Simulation summary

Crystal & Space group & Method & 5d orbital population per Hf atom (occupied states) & Hafnium 5d band centre (filled states only, Fermi level at zero) [eV] & 3d orbital population per Ti atom (occupied states) & Titanium 3d band centre (filled states only, Fermi level at zero) [eV] & 5s orbital population per In atom (occupied states) & Indium 5s band centre (filled states only, Fermi level at zero) [eV] \\
\hline
Hf2Ti4In3N3 & C2/c & r²SCAN & 2.8 & -3.18 & 2.7 & -2.42 & 1.1 & -6.05 \\